[r2SCAN meta-GGA] Ti4TaSi3 in #140: density = 6.12 g/cm³, energy above competing phases = 37 meV/atom, cohesive energy = 5.83 eV/atom, states at Fermi level = 0.71 per eV per atom
[SevenNet-l3i5 (machine-learned potential)] ScAl2N3 in #164, (0001) face, t_film = 12.7 Å: surface energy = 0.56 J/m2
[DFT (PBEsol)] HfMoN2 in P-6m2: lowest optical phonon at the zone centre (negative if imaginary) = 95.37 cm⁻¹
[r2SCAN meta-GGA] Yb2Ni7 in #166 (remark: the magnetic order is undecided): net magnetic moment = 0.36 μB/atom
[PET-OMAD-S (machine-learned potential)] SnSi3 in #156: lowest optical phonon at the zone centre (negative if imaginary) = 38.88 cm⁻¹
[r2SCAN+rVV10] Hg3Te2At2 in #199: density = 8.18 g/cm³, energy above competing phases = -34 meV/atom
[DFT (PBEsol)] InSn3 in #139 (remark: doubtful): energy of mixing from In and Sn in the I4/mmm structure = 3.607 meV/atom
[DFT-LDA] PbPtSeTe in #160: formation energy = -0.26 eV/atom
[r2SCAN+rVV10] NaNbS3 in R-3: density = 3.16 g/cm³, energy above competing phases = 51 meV/atom, cohesive energy = 4.59 eV/atom
[DFT (PBEsol)] PdNiSi4 in #166: density of states within about 0.2 eV of the Fermi level = 0.338 states/eV per atom
[DFT (PBEsol)] vacancy-ordered double perovskite Rb2PdBr6: shear modulus (Hill average) = 7.09 GPa, Young's modulus (Hill average) = 18.24 GPa, elastic constant C11 = 20.82 GPa, elastic constant C12 = 10.88 GPa, elastic constant C44 = 9.00 GPa
[r2SCAN+rVV10] Co2P in #225: net magnetic moment = 0.00 μB/atom
[DFT (PBEsol)] L12 Pt3Sn in #221 (remark: without LO-TO splitting): highest zone-center phonon frequency = 176 cm-1
[the Bethe-Salpeter equation (on r2SCAN's bands)] LiCuS in #67: binding energy of the lowest singlet exciton by the Bethe-Salpeter equation = 0.244 eV, height of the first bright exciton above the lowest singlet = 0.000 meV, separation of the lowest singlet from the first that isn't dark = 0.000 meV, total oscillator strength of the first bright exciton = 0.99 per nm³, best-polarised oscillator strength of the first bright exciton = 3.0 per nm³, height of the lowest singlet exciton above the lowest triplet = 29.4 meV
[DFT (PBE)] Ge3Si3N8 in P-6, C substituting for N (next to 3 Ge), 1 in 16: calculated widest gap near the Fermi level = 1.473 eV
[r2SCAN+U] K6Lu5VO12 in P-3m1: volume = 14.8 Å³/atom